Computed values

Calculations on Ta₂SiC (No. 194) with OFR2 yield a calculated band gap of 0.00 eV.
With PET-OMAD-S (machine-learned potential), we obtain for NaAlI4 (I-4) (remark: doubtful: it relaxed to a cell whose proportions differ from the given one's by over 8%) an energy of formation of -1.00 eV/atom.
Calculations on ordered Na₃Ga₁.₅Al₁.₅Te₂O₁₂ (No. 220) with r2SCAN yield a volume of 11.6 Å³/atom.
With r2SCAN+rVV10, we obtain for C₁₂H₁₈MoN₆O₃ (No. 148) an electrons per atom (filled shells, N 2p) of 3.3, a band centre from the valence band top (filled shells, N 2p) of -4.55 eV, an electrons per atom (filled shells, H 1s) of 0.7 and a band centre from the valence band top (filled shells, H 1s) of -5.78 eV.
With r2SCAN+rVV10, we obtain for Ba2CuAsP (Pmmn) an interband ε2 (3 eV) of 5.9 and an interband ε2 (5 eV) of 7.1.
Calculations on TiPt3S3Se5 (P3m1) with rVV10 (remark: without LO-TO splitting) yield a top optical phonon of 304 cm-1.
Calculations on MgZn4Co6O16 (Cm) with r2SCAN+U yield a magnetisation of 0.17 T.
With r2SCAN, we obtain for Sr5CaAg2 (Immm) a bulk modulus of 18 GPa.